First-principles data

We ran r2SCAN with spin–orbit coupling on electrons in K2PdF4 [C2/m] (remark: The electrons are so heavy that they may hop rather than move in bands, which the calculation assumes) and found that its thermoelectric power at room temperature and a carrier density of 1e+18 cm⁻³ is -786 μV K⁻¹, its thermoelectric power at room temperature and a carrier density of 1e+19 cm⁻³ is -588 μV K⁻¹, its thermoelectric power at room temperature and a carrier density of 1e+20 cm⁻³ is -389 μV K⁻¹ and its thermoelectric power at room temperature and a carrier density of 1e+21 cm⁻³ is -192 μV K⁻¹.

We ran r2SCAN with spin–orbit coupling on conduction electrons in ordered Ba$_{0.5}$Sr$_{0.5}$As$_{3}$ [Cm] (remark: The undoped crystal's own electrons and holes change the coefficient by 10 μV/K or more up to 10²⁰ per cm³ at 300 K, up to 10²⁰ at 600 K and up to 10²⁰ at 900 K, and the second set's often at heavier doping and lower temperature too. Those values, of which some even have their sign reversed, hang on the overlap, and on giving electrons and holes the same relaxation time. r2SCAN can close a real gap. HSE06 gives these bands a gap of 0.03 eV) and found that its thermoelectric power at room temperature and a carrier density of 1e+18 cm⁻³ is 12 μV K⁻¹, its thermoelectric power at room temperature and a carrier density of 1e+19 cm⁻³ is 10 μV K⁻¹, its thermoelectric power at room temperature and a carrier density of 1e+20 cm⁻³ is -14 μV K⁻¹ and its thermoelectric power at room temperature and a carrier density of 1e+21 cm⁻³ is -40 μV K⁻¹.